{"compound": "Ti₄C₂PS", "space_group": "P6̄m2", "method": "r²SCAN", "volume of the unit cell [Å³]": 100.2, "number of atoms in the cell": 8, "volume per atom [Å³]": 12.52}
{"compound": "Mg₄NaBN₄", "space_group": "R3̄m", "method": "r²SCAN", "volume of the unit cell (hexagonal axes) [Å³]": 384.3, "number of atoms in the cell": 30}
{"compound": "ZnCu2GeTeSe3", "space_group": "Cm", "method": "r²SCAN", "volume of the unit cell [Å³]": 369.0, "number of formula units Z": 2}
{"compound": "PtPd", "space_group": "Pmmn", "method": "PET-OMAD-S (machine-learned potential)", "volume of the unit cell (Z = 2) [Å³]": 58.89}
{"compound": "Zr₃Hf₃S₂Se₁₀", "space_group": "Cm", "method": "PET-OMAD-S+D3(BJ) (machine-learned potential)", "volume of the unit cell [Å³]": 800.7, "number of atoms in the cell": 36}
{"compound": "SnLa", "space_group": "P4/mmm", "method": "GGA-PBE", "volume of the unit cell [Å³]": 61.34, "number of formula units Z": 1}
{"compound": "Lu3FeO6", "space_group": "Cmc21", "method": "PET-OMat-S (machine-learned potential)", "volume of the unit cell [Å³]": 504.7, "number of formula units Z": 4}
{"compound": "HgBa", "space_group": "Pm3̄m", "method": "PBE+D3", "volume of the unit cell (2 atoms) [Å³]": 71.67, "volume per atom [Å³]": 35.83}
{"compound": "In₃CuSb₂Te₂", "space_group": "P4̄m2", "method": "HISS", "volume of the unit cell [Å³]": 258.3, "number of formula units Z": 1}
{"compound": "Ga₃Cu₂La", "space_group": "P6/mmm", "method": "HSE", "volume of the unit cell [Å³]": 105.7, "number of formula units Z": 1, "volume per atom [Å³]": 17.62}
{"compound": "Y₂SiMoO₈", "space_group": "I4̄", "method": "r²SCAN", "volume of the unit cell (Z = 2) [Å³]": 278.8}
{"compound": "Ru₂IrSc", "space_group": "P4/mmm", "method": "DFT-LDA", "volume of the unit cell (4 atoms) [Å³]": 57.03}
{"compound": "tetragonal PbTiO3", "space_group": "P4mm", "method": "revPBE+D3", "volume of the unit cell (5 atoms) [Å³]": 64.25, "volume per atom [Å³]": 12.85}
{"compound": "Ni₃ZnMgO₈", "space_group": "R3̄m", "method": "HSE", "volume of the unit cell (hexagonal axes) [Å³]": 409.9, "number of formula units Z": 3, "volume per atom [Å³]": 10.51}
{"compound": "ordered Mg₀.₅Cd₀.₅CuO₂", "space_group": "P4mm", "method": "rev-vdW-DF2", "volume of the unit cell [Å³]": 106.3, "number of atoms in the cell": 8}
{"compound": "CuAu₃", "space_group": "Pmmm", "method": "EAM (force field)", "volume of the unit cell (4 atoms) [Å³]": 61.60, "volume per atom [Å³]": 15.40}
{"compound": "ordered Mg₀.₅Zn₀.₅HfPt₂", "space_group": "R3̄m", "method": "GGA-PBEsol", "volume of the unit cell (hexagonal axes, 24 atoms) [Å³]": 393.6}
{"compound": "Hg₂MgTe₃", "space_group": "Imm2", "method": "PBEsol+D3(BJ)", "volume of the unit cell [Å³]": 399.9, "number of atoms in the cell": 12, "volume per atom [Å³]": 33.32}
{"compound": "SnZrO₄", "space_group": "Cmmm", "method": "HSE", "volume of the unit cell (12 atoms) [Å³]": 149.0}
{"compound": "brucite MgH₂O₂", "space_group": "P3̄m1", "method": "PBE+D3(BJ)", "volume of the unit cell (5 atoms) [Å³]": 39.46}
{"compound": "SnCuPd₂", "space_group": "P4/mmm", "method": "PET-OMat-S (machine-learned potential)", "volume of the unit cell [Å³]": 63.15, "number of atoms in the cell": 4}
{"compound": "spinel MgSc2Se4", "space_group": "Fd-3m", "method": "GGA-PBEsol", "volume of the unit cell (Z = 8) [Å³]": 1364}
{"compound": "Ni₅Pt₄", "space_group": "I4/m", "method": "EAM (force field)", "volume of the unit cell (18 atoms) [Å³]": 223.9, "volume per atom [Å³]": 12.44}
{"compound": "Ni₃PdSc₄", "space_group": "R3̄m", "method": "GGA-PBEsol", "volume of the unit cell (hexagonal axes) [Å³]": 379.3, "number of formula units Z": 3, "volume per atom [Å³]": 15.80}
{"compound": "Lu₅BCF", "space_group": "P3̄m1", "method": "r²SCAN", "volume of the unit cell [Å³]": 309.9, "number of formula units Z": 2, "volume per atom [Å³]": 19.37}
{"compound": "NiHf₃", "space_group": "P4/mmm", "method": "HSE", "volume of the unit cell (Z = 1) [Å³]": 76.33, "volume per atom [Å³]": 19.08}
{"compound": "YLaMgO₄", "space_group": "I4mm", "method": "MS2", "volume of the unit cell (14 atoms) [Å³]": 177.3}
{"compound": "Mo₂V₃NbSi₂", "space_group": "Pmm2", "method": "HSE", "volume of the unit cell (Z = 1) [Å³]": 110.9}
{"compound": "AgAu", "space_group": "Fd3̄m", "method": "r²SCAN", "volume of the unit cell (Z = 16) [Å³]": 556.2}
{"compound": "BaNi4O8", "space_group": "R-3m", "method": "SevenNet-l3i5 (machine-learned potential)", "volume of the unit cell (hexagonal axes) [Å³]": 542.7, "number of atoms in the cell": 39}
{"compound": "In₂MgS₄", "space_group": "Fd3̄m", "method": "PET-MAD-S 1.6 (machine-learned potential)", "volume of the unit cell [Å³]": 1258, "number of atoms in the cell": 56, "volume per atom [Å³]": 22.47}
{"compound": "Cs2WOCl5", "space_group": "I4mm", "method": "PET-MAD-S 1.6 (machine-learned potential)", "volume of the unit cell [Å³]": 538.3, "number of formula units Z": 2, "volume per atom [Å³]": 29.91}